First-principles data

With r²SCAN+rVV10 shifted to the HSE06 gap, we obtain for rhombohedral TlCmS2 [R-3m, #166] a n(0) of 2.65, an ε∞ of 7.04, a refractive index at 589 nm of 2.87, a birefringence in the long-wavelength limit of 0.008, a birefringence at a wavelength of 589 nm of 0.029 and a direct optical absorption onset E_onset at 1 μm⁻¹ of 3.03 eV.

With r²SCAN+rVV10 shifted to the HSE06 gap, we obtain for Cs2NaSe2 [C2/m] a n(0) of 2.00, an ε∞ of 4.00, a refractive index at 589 nm of 2.23, a birefringence in the long-wavelength limit of 0.158, a birefringence at a wavelength of 589 nm of 0.353 and a direct optical absorption onset E_onset at 1 μm⁻¹ of 2.14 eV.

Calculations on monoclinic Li2CeTmSe4 [P2/m, #10] with r²SCAN shifted to the HSE06 gap yield a n(0) of 2.28, an ε∞ of 5.21, a refractive index at 589 nm of 2.38, a birefringence in the long-wavelength limit of 0.096, a birefringence at a wavelength of 589 nm of 0.118 and a direct optical absorption onset E_onset at 1 μm⁻¹ of 2.65 eV.

Calculations on cubic Ba2TaMoO6 [Fm-3m, #225] with r²SCAN+U shifted to the HSE06 gap yield a n(0) of 2.33, an ε∞ of 5.43, a refractive index at 589 nm of 2.50, a direct optical absorption onset E_onset at 1 μm⁻¹ of 2.94 eV, a computed blueshift of the absorption onset from the bandgap of 1.36 eV and a direct optical absorption onset E_onset at 10 μm⁻¹ of 3.04 eV.